DFT results

| Compound | Space group | Case | Method | Computed gap between filled and empty levels [eV] |
|---|---|---|---|---|
| Mg3In2SnO8 | Cm, monoclinic | neutral vacancy on the O sublattice (site 5 of 8), 28-atom cell | HISS | 1.519 |